Ba2HgIn (space group Immm) / hybrid DFT (HSE06) / volume of the conventional unit cell (8 atoms): 305.9 Å³
BiGaS3 (space group P21/c) / r2SCAN+rVV10 / volume of the unit cell (Z = 4): 502.4 Å³ / volume per atom: 25.12 Å³
MgBe2Zn2Se5 (space group R3m) / PET-OMAD-S (machine-learned potential) / unit-cell volume (hexagonal axes, Z = 3): 625.0 Å³
Sn5SSe4 (space group I4/m) / PET-OMat-S (machine-learned potential) / unit cell volume: 544.5 Å³ / number of formula units Z: 2
ScPt5As (space group P4/mmm) / DFT (r2SCAN) / unit cell volume: 113.5 Å³ / number of formula units Z: 1 / volume per atom: 16.21 Å³
ScZrAu (space group Pnma) / DFT (r2SCAN) / unit-cell volume: 256.4 Å³ / number of formula units Z: 4
Cs4RuO4 (space group I4/m) / DFT (r2SCAN) (remark: not the ground state) / cell volume V (Z = 2): 442.8 Å³ / volume per atom: 24.60 Å³
SrScZn2Ga2 (space group P-3m1) / DFT (r2SCAN) / volume of the conventional unit cell (6 atoms): 125.1 Å³
Be3ZnTe3S (space group R3m) / DFT (r2SCAN) / volume of the unit cell (hexagonal axes, Z = 3): 524.0 Å³ / volume per atom: 21.83 Å³
InGa5Sb6 (space group R3) / PET-OMAD-S (machine-learned potential) / unit cell volume (hexagonal axes, Z = 3): 1061 Å³ / volume per atom: 29.46 Å³
Ag2GeS3 (space group Cmc21) / PET-OMat-S (machine-learned potential) / unit cell volume: 550.3 Å³ / number of atoms in the cell: 24 / volume per atom: 22.93 Å³
Fe5CoPd4 (space group Cmmm) / DFT (PBEsol) / cell volume (Z = 2): 254.3 Å³